DFT results

* CuPS in Pnma: derived from HSE06, and from the study of doping limits (r²SCAN, against HSE06's band edges) span between the two doping limits 2.33 eV